{"formula": "Zn5Cd", "sg": "P-62m", "xc": "DFT (PBEsol)", "unit-cell volume (6 atoms) [Å³]": 91.84}
{"formula": "Fe2YbO4", "sg": "R-3m", "xc": "B3LYP", "cell volume V (hexagonal axes) [Å³]": 262.7, "number of atoms in the cell": 21, "volume per atom [Å³]": 12.51}